Computed values

Crystal & Space group & System & Method & Remark & Ni binding energy (one added atom) [eV] \\
\hline
ZnRuO$_4$ & P2/c & $\mathrm{Ni_{i}}$ center & r2SCAN & may include the filling of a band & 2.34 \\